6R-PbI2, carriers: electrons by PBEsol, with HSE06's band energies → acoustic phonons' share of the electrons' resistance 0.0 %, electrons' density-of-states mass on HSE06's bands 0.62 mₑ